Li2PtSe3 (C2/m) by r2SCAN+rVV10 => unit cell volume 453.8 Å³, number of formula units Z 4